Computed values

| Formula | Symmetry | Method | V/N [Å^3/atom] |
|---|---|---|---|
| monoclinic Ba2PdCu | P21/m | DFT-r2SCAN | 32 |
| tetragonal ZrInGa2 | I-4m2 | HISS | 19 |